r2SCAN+rVV10 run on hafnium aluminum oxynitride glass (Hf0.9Al0.1O0.78N0.78) (remark: a learned potential made the glass) finished: dens. = 9.507 g/cm^3, modulus of elasticity in tension = 166 GPa, average cation CN = 5.67, average bond length = 2.109 Å, E_form = -2.64 eV atom⁻¹